Simulation summary

| Compound | Space group | System | Method | Calculated E_g [eV] | lab value |
|---|---|---|---|---|---|
| NbTiYO6 | P2_1/c, no. 14 | - | DFT (r2SCAN) | 3.34 | - |
| Ca(HSO4)2·2H2O | P-1, no. 2 | - | evGW0 | 10.08 | - |
| Zr3Y2O9 | P-1, no. 2 | - | hybrid DFT (HSE06) | 5.44 | - |
| Cu2ZnGeS4 | Pc | - | HSE06 with spin-orbit coupling | 2.05 | Cu2ZnGeS4 (phase not stated): band gap = 2.04 eV |
| NaGaI2 | Cmcm | - | hybrid DFT (HSE06) | 2.34 | - |
| CuAu-ordered AlGaAs2 | P-4m2, no. 115 | ε_biax = -1.2% in the (110) plane | DFT (PBEsol) | 1.00 | - |
| chernovite-(Y) (YAsO4) | - | - | DFT (PBE) | 3.84 | - |
| L12-ordered Pt3Co | - | - | DFT (r2SCAN) | 0.00 | - |